{"formula": "Sn5(BF4)F9", "sg": "P21/c", "case": "In on Sn's site, site 4e at 0.38 0.16 1.0, in the growth that favours it most", "xc": "r2SCAN+rVV10 with HSE06 band edges", "E_f(q = +1, E_F = E_VBM) [eV]": -0.84, "E_f(q = 0, E_F = E_VBM) [eV]": 1.28, "E_f(q = -1, E_F = E_VBM) [eV]": 3.05}